* cubic Br6 Cs2 Ir1 K1 (Fm-3m): DFT (r2SCAN) magnetization M 0.00 μB/atom
* tetragonal Nb3 S2 Ta2 (I4/mmm): DFT (r2SCAN) magnetization M 0.00 μB/atom